DFT-LDA predicts that a nanosheet of α-GeSe [#62] (1 ML) (remark: doubtful) has a cleaving energy of 0.40 J m-2. SevenNet-0 (machine-learned potential) gives B2NP [I-42d] a lowest Γ-point phonon frequency excluding acoustic modes (imaginary reported as negative) of 326.5 cm^-1. VASP (RPBE) predicts that the Pt/Ir/Pd(111) slab with an applied strain of −1.5% has a normalized first moment of the d-projected DOS of -2.35 eV, a lowest ΔE for place exchange with the second layer of 0.22 eV, a vertical distance of OH above the scaling line of 0.07 eV and an ORR overpotential of 0.613 V. r2SCAN meta-GGA predicts that B6Bi [Pm-3m] has a highest zone-centre vibrational wavenumber excluding the longitudinal-optical (LO) shift of 1218 cm^-1, a lowest optical phonon frequency of 66 cm^-1 and a r.m.s. frequency √⟨ω²⟩ of the vibrational modes of 636 cm^-1.